Computed values

crystal & symmetry & theory & result \\
\hline
Cl$_6$Cu$_4$FMn & F$\bar{4}$3m & r²SCAN+U & energy above the convex hull 113 meV/atom; D(E$_F$) 0.67 per eV per atom; unrenormalized Sommerfeld coefficient γ$_0$ 18.8 mJ/(mol K²); density ρ 3.35 g cm⁻³ \\
TiTaMn & I4mm & r²SCAN & energy above the convex hull 35 meV/atom; cohesive energy (E$_{coh}$) 5.35 eV atom⁻¹; D(E$_F$) 0.90 per eV per atom; unrenormalized Sommerfeld coefficient γ$_0$ 6.36 mJ/(mol K²); density ρ 10.57 g cm⁻³; formation energy with SOC -0.065 eV atom⁻¹ \\
VMo2Rh9 & P4/mmm & r²SCAN & energy above the convex hull 41 meV/atom; cohesive energy (E$_{coh}$) 5.68 eV atom⁻¹; D(E$_F$) 0.68 per eV per atom; unrenormalized Sommerfeld coefficient γ$_0$ 19.3 mJ/(mol K²); density ρ 11.68 g cm⁻³ \\
F$_6$NaRhTl & P4$_2$nm & r²SCAN & energy above the convex hull 68 meV/atom; cohesive energy (E$_{coh}$) 3.65 eV atom⁻¹; D(E$_F$) 0.29 per eV per atom; unrenormalized Sommerfeld coefficient γ$_0$ 6.12 mJ/(mol K²); density ρ 5.30 g cm⁻³; formation energy with SOC -2.093 eV atom⁻¹ \\
LaMg$_6$Zn$_6$ & Immm & r²SCAN & energy above the convex hull 0.0 meV/atom; cohesive energy (E$_{coh}$) 1.97 eV atom⁻¹; D(E$_F$) 0.27 per eV per atom; unrenormalized Sommerfeld coefficient γ$_0$ 8.2 mJ/(mol K²); density ρ 4.60 g cm⁻³ \\
SrAg3In3 & Pmmn & r²SCAN & energy above the convex hull 12 meV/atom; cohesive energy (E$_{coh}$) 2.80 eV atom⁻¹; D(E$_F$) 0.32 per eV per atom; unrenormalized Sommerfeld coefficient γ$_0$ 5.32 mJ/(mol K²); density ρ 7.54 g cm⁻³ \\
As$_4$Ir$_3$La$_2$Zn & P$\bar{4}$m2 & r²SCAN & energy above the convex hull 97 meV/atom; cohesive energy (E$_{coh}$) 5.07 eV atom⁻¹; D(E$_F$) 0.38 per eV per atom; unrenormalized Sommerfeld coefficient γ$_0$ 9.0 mJ/(mol K²); density ρ 10.62 g cm⁻³; formation energy with SOC -0.845 eV atom⁻¹ \\
Au$_3$Cu$_3$Zn$_8$ & P$\bar{1}$ & r²SCAN & energy above the convex hull 107 meV/atom; cohesive energy (E$_{coh}$) 2.47 eV atom⁻¹; D(E$_F$) 0.26 per eV per atom; unrenormalized Sommerfeld coefficient γ$_0$ 8.7 mJ/(mol K²); density ρ 10.34 g cm⁻³; formation energy with SOC -0.071 eV atom⁻¹ \\